| Formula | Space group | Case | Method | Remark | Result | experimental value |
|---|---|---|---|---|---|---|
| Hf₂BTe | R3̄m | - | r²SCAN | - | hull distance 66 meV per atom; cohesive energy (E_coh) 6.09 eV atom⁻¹; total DOS at the Fermi energy 0.39 per eV per atom; band-structure Sommerfeld coefficient γ_band 3.64 mJ/(mol K²); mass per unit volume 10.88 g/cc; formation enthalpy with spin-orbit coupling -0.792 eV atom⁻¹ | - |
| AlTeS3 | P21/c | - | r2SCAN+rVV10 | - | CV at 50 K 36.0 J/(mol K); CV at 100 K 65.5 J/(mol K); CV at 200 K 97.0 J/(mol K); CV at 298 K 110.0 J/(mol K); CV at 600 K 120.5 J/(mol K); CV at 1000 K 123.0 J/(mol K) | - |
| Ni₃PtCu | R3m | at a pressure of 2.5 GPa | PBEsol+DMFT | - | electronic specific heat coefficient Cel/T 62.80 mJ/(mol K²) | - |
| GdPdSn | Pnma | - | r²SCAN | - | hull distance 0.0 meV per atom; cohesive energy (E_coh) 4.73 eV atom⁻¹; total DOS at the Fermi energy 0.50 per eV per atom; band-structure Sommerfeld coefficient γ_band 3.57 mJ/(mol K²); mass per unit volume 9.42 g/cc; formation enthalpy with spin-orbit coupling -0.938 eV atom⁻¹ | - |
| FeV₃O₈ | Cm | - | r2SCAN+U | - | CV at 50 K 20 J/(mol K); CV at 100 K 77 J/(mol K); CV at 200 K 170 J/(mol K); CV at 298 K 220 J/(mol K); CV at 600 K 274 J/(mol K); CV at 1000 K 289 J/(mol K) | - |
| YTiNi₂ | P4/mmm | - | r²SCAN | - | hull distance 59 meV per atom; cohesive energy (E_coh) 4.86 eV atom⁻¹; total DOS at the Fermi energy 0.65 per eV per atom; band-structure Sommerfeld coefficient γ_band 6.12 mJ/(mol K²); mass per unit volume 6.58 g/cc | - |
| amorphous Si₀.₈₄Ba₀.₀₆B₀.₀₅Y₀.₀₅O₁.₃₃N₀.₃₇ | - | - | r2SCAN+rVV10 | a learned potential made the glass | S_vib(300 K) 1.72 k_B per atom; ZPVE 103 meV per atom | - |
| hexagonal zinc sulfide (ZnS) | - | - | r²SCAN | - | S_vib(50 K) 5.8 J/(mol K); S_vib(100 K) 18.2 J/(mol K); S_vib(200 K) 41.4 J/(mol K); S_vib(298 K) 58.4 J/(mol K); S_vib(600 K) 91.4 J/(mol K); S_vib(1000 K) 116.4 J/(mol K) | ZnS (sphalerite, F-43m): standard entropy 57.7 J/(mol K) (298.15 K) |
| Ti₅Pd₆Al | Immm | - | r²SCAN | - | hull distance 13 meV per atom; cohesive energy (E_coh) 4.92 eV atom⁻¹; total DOS at the Fermi energy 0.78 per eV per atom; band-structure Sommerfeld coefficient γ_band 22.0 mJ/(mol K²); mass per unit volume 8.18 g/cc | - |
| La₄Sb₂AsTe | P2/m | - | r2SCAN+rVV10 | - | hull distance 24 meV per atom; cohesive energy (E_coh) 5.21 eV atom⁻¹; total DOS at the Fermi energy 0.28 per eV per atom; band-structure Sommerfeld coefficient γ_band 5.28 mJ/(mol K²); mass per unit volume 6.28 g/cc; formation enthalpy with spin-orbit coupling -1.702 eV atom⁻¹ | - |
| MgRuZn | Imma | - | PBEsol+DMFT | - | electronic specific heat coefficient Cel/T 3.777 mJ/(mol K²) | - |
| Cr₂GeS₄ | Fd3̄m | - | r²SCAN | - | hull distance 86 meV per atom; cohesive energy (E_coh) 3.98 eV atom⁻¹; total DOS at the Fermi energy 0.36 per eV per atom; band-structure Sommerfeld coefficient γ_band 5.95 mJ/(mol K²); mass per unit volume 3.73 g/cc | - |
| MgPtAgIn | F4̄3m | - | r²SCAN | - | hull distance 36 meV per atom; cohesive energy (E_coh) 3.65 eV atom⁻¹; total DOS at the Fermi energy 0.28 per eV per atom; band-structure Sommerfeld coefficient γ_band 2.60 mJ/(mol K²); mass per unit volume 10.48 g/cc; formation enthalpy with spin-orbit coupling -0.466 eV atom⁻¹ | - |
| ScTi₂Co₃ | P4/mmm | (110) surface plane, 8.4 Å thin film | PBEsol+DMFT | - | electronic specific heat coefficient Cel/T 14.910 mJ/(mol K²) | - |
| Ba₆Os₂ON₆ | R3̄ | - | r²SCAN | - | S_vib(50 K) 80 J/(mol K); S_vib(100 K) 204 J/(mol K); S_vib(200 K) 390 J/(mol K); S_vib(298 K) 516 J/(mol K); S_vib(600 K) 758 J/(mol K); S_vib(1000 K) 944 J/(mol K) | - |
| Y₂Ni₃CuP₄ | P4̄m2 | - | r²SCAN | - | hull distance 36 meV per atom; cohesive energy (E_coh) 4.95 eV atom⁻¹; total DOS at the Fermi energy 0.30 per eV per atom; band-structure Sommerfeld coefficient γ_band 7.0 mJ/(mol K²); mass per unit volume 6.22 g/cc | - |
| BaPtAl₄Ge₂ | R3̄m | - | r²SCAN | - | hull distance 1 meV per atom; cohesive energy (E_coh) 4.40 eV atom⁻¹; total DOS at the Fermi energy 0.35 per eV per atom; band-structure Sommerfeld coefficient γ_band 6.64 mJ/(mol K²); mass per unit volume 5.58 g/cc; formation enthalpy with spin-orbit coupling -0.670 eV atom⁻¹ | - |
| α-BeCl2 | Ibam | - | r2SCAN+rVV10 | - | CV at 50 K 17.1 J/(mol K); CV at 100 K 33.0 J/(mol K); CV at 200 K 51.3 J/(mol K); CV at 298 K 60.9 J/(mol K); CV at 600 K 70.5 J/(mol K); CV at 1000 K 73.2 J/(mol K) | BeCl2 (phase not stated): heat capacity 64.85 J/(mol K) (298 K) |
| LaRh2Si2 | I4/mmm | - | PBEsol+DMFT | - | electronic specific heat coefficient Cel/T 7.465 mJ/(mol K²) | - |
| Ca122 | I4/mmm | - | PBEsol+DMFT at 600 K with a fixed double counting, paramagnetic | - | DMFT gap in the paramagnetic phase 0.0 eV; DMFT mass enhancement 2.72; DMFT Sommerfeld coefficient Cel/T per formula unit 35.3 mJ/(mol K²); largest single-axis instantaneous local moment from dynamical mean-field theory 2.17 Bohr magnetons; largest long-lived local moment along one axis in paramagnetic DMFT 1.32 Bohr magnetons | Sommerfeld coefficient 5.4 mJ/(mol K²) (single crystal, relaxation calorimetry) |
| Fe₂As₂SbP | C2/m | - | PBEsol+DMFT | - | electronic specific heat coefficient Cel/T 7.776 mJ/(mol K²) | - |
| Rh₂FeAl | P4/mmm | - | r²SCAN | - | hull distance 20 meV per atom; cohesive energy (E_coh) 5.49 eV atom⁻¹; total DOS at the Fermi energy 0.38 per eV per atom; band-structure Sommerfeld coefficient γ_band 3.60 mJ/(mol K²); mass per unit volume 9.01 g/cc | - |
| TiVTaS₆ | P3m1 | - | PBEsol+DMFT | - | electronic specific heat coefficient Cel/T 23.895 mJ/(mol K²) | - |
| NiCu₂Zn₃ | P4/mmm | - | r²SCAN | - | hull distance 7 meV per atom; cohesive energy (E_coh) 2.96 eV atom⁻¹; total DOS at the Fermi energy 0.33 per eV per atom; band-structure Sommerfeld coefficient γ_band 4.68 mJ/(mol K²); mass per unit volume 8.69 g/cc | - |